formula  space group  measured  method  remark  result
hexagonal CaFe<sub>3</sub>Co<sub>2</sub>  No. 191  -  r2SCAN  -  site magnetic moment (max.) 2.91 μB; volume magnetization μ<sub>0M</sub> 1.51 T; magnitude of the spin polarization at the Fermi level 56 %; energy gain of the FM state over the most stable alternative spin configuration 113.4 meV per magnetic atom
Na2LiNi3O8  Pm  -  r2SCAN+U  the magnetic order is undecided  site magnetic moment (max.) 0.40 μB; volume magnetization μ<sub>0M</sub> 0.08 T; energy gain of the FM state over the most stable alternative spin configuration 0.0 meV per magnetic atom
tetragonal Fe<sub>2</sub>O(AsO<sub>4</sub>)  No. 109  -  r2SCAN  -  site magnetic moment (max.) 3.70 μB; volume magnetization μ<sub>0M</sub> 0.00 T
orthorhombic MnRh  No. 57  MnRh (tetragonal CuAu (L1_0) type, P4/mmm): ordered moment 2.3 μB (for Mn, 77 K, neutron diffraction)  PBE  -  site magnetic moment (max.) 3.22 μB; volume magnetization μ<sub>0M</sub> 0.00 T; magnitude of the spin polarization at the Fermi level 0.0 %; energy gain of the FM state over the most stable alternative spin configuration -325 meV per magnetic atom